First-principles data

Calculations on cubic KSrSnBiO6 in #216 with MACE-MPA-0 (machine-learned potential) yield a unit cell volume of 586.4 Å³ and a number of formula units Z of 4.
With DFT (PBEsol), we obtain for cubic Rh in #225 a unit cell volume (4 atoms) of 54.47 Å³.
Calculations on rhombohedral GaScN2 in #166 with DFT (PBE) yield a unit cell volume (hexagonal axes) of 128.7 Å³, a number of atoms in the cell of 12 and a volume per atom of 10.73 Å³.
Calculations on rocksalt ScN with MACE-MPA-0 (machine-learned potential) yield a unit cell volume (8 atoms) of 92.12 Å³.
Calculations on PbO2 in Pm with r2SCAN meta-GGA yield a unit cell volume (Z = 16) of 768.5 Å³.
With HSE06 hybrid DFT, we obtain for rhombohedral Mg4PdPt2 in #166 a unit cell volume (hexagonal axes) of 369.1 Å³ and a number of formula units Z of 3.
With DFT (PBE), we obtain for monoclinic SnGeO4 in #5 a unit cell volume of 466.2 Å³ and a number of formula units Z of 4.
Calculations on orthorhombic LiSbO3 in #70 with HSE06 hybrid DFT yield a unit cell volume (Z = 16) of 946.4 Å³.
Calculations on Ti3Pt3GeSi2 in Imm2 with TPSS yield a unit cell volume of 308.1 Å³ and a number of formula units Z of 2.
Calculations on orthorhombic ZrV2Si6 in #21 with DFT (PBE) yield a unit cell volume of 255.2 Å³ and a number of formula units Z of 2.
With r2SCAN meta-GGA, we obtain for rhombohedral CdInAsS in #160 a unit cell volume (hexagonal axes) of 649.4 Å³ and a number of formula units Z of 6.
With DFT (PBEsol), we obtain for orthorhombic TiZn in #65 a unit cell volume (4 atoms) of 59.57 Å³.